Calculated properties

compound & symmetry & functional & result \\
\hline
PdGa$_4$Al & I4/mcm & r²SCAN & cell volume V (24 atoms) 404.6 Å³; volume per atom 16.86 Å³ \\
Cd$_4$ZnS$_3$Te$_2$ & R3m & r²SCAN & cell volume V (hexagonal axes) 834.9 Å³; number of formula units Z 3 \\
Y$_2$WCrSi$_2$C & Cm & r²SCAN & cell volume V (Z = 2) 235.8 Å³ \\
Fe$_2$Co$_9$Cu & P4/mmm & r²SCAN & cell volume V (12 atoms) 132.8 Å³ \\